Simulation summary

[r2SCAN] triclinic NaBaP3O9·3H2O (P-1, #2): stiffness coefficient c11 = 62.1 GPa, stiffness coefficient c12 = 18.5 GPa, stiffness coefficient c13 = 20.0 GPa, stiffness coefficient c22 = 63.1 GPa, stiffness coefficient c23 = 16.5 GPa, stiffness coefficient c33 = 51.6 GPa
[r2SCAN+D3(BJ)-ATM] Cs2KHSe2O8 (C2/m): average volume per atom = 17.9 Å³/atom
[r2SCAN] orthorhombic CuTbB5O10 (Ibam, #72), at 300 K: κL,a = 2.8 W/(m K), κ_lat (b axis) = 4.7 W/(m K), κL,c = 7.9 W/(m K)
[r2SCAN+rVV10 with HSE06 band edges] Mg(0001) deposited on LaTaO4(100) (remark: this method failed a lab check: a barrier's change between two metals on one substrate): electron injection barrier = 0.275 eV, hole injection barrier = 4.72 eV
[r2SCAN] triclinic AlGa5In2 (P-1, #2): stiffness coefficient c11 = 104 GPa, stiffness coefficient c12 = 45.9 GPa, stiffness coefficient c13 = 37.5 GPa, stiffness coefficient c22 = 61.0 GPa, stiffness coefficient c23 = 38.4 GPa, stiffness coefficient c33 = 79.0 GPa
[HSE06] monoclinic BiIrSb (P2_1/c, #14): calculated energy band gap = 0.23 eV
[rVV10] monoclinic ThBrCl (P2_1/m, #11), freestanding sheet, 2 layers: E_vac − EF = 4.80 eV
[r2SCAN+rVV10] monoclinic PuCe2K2Se6 (C2/m, #12): Ce-site μ_spin magnitude (incl. SOC) = 0.74 μ_B, Pu-site μ_spin magnitude (incl. SOC) = 4.36 μ_B